First-principles data

Formula; Symmetry; Theory; Unscreened Drude plasma energy [eV]; Lowest bare plasma energy over all polarisations [eV]; Lowest plasmon energy [eV]; Opaque-surface solar absorptance α_sol [%]; VLT (10 nm film) [%]; Hyperbolic spectral bandwidth Δ(ħω) [eV]
SrFeRuGe2; I-4m2; r2SCAN; 3.33; 3.12; 15.35; 51; 26; 0.00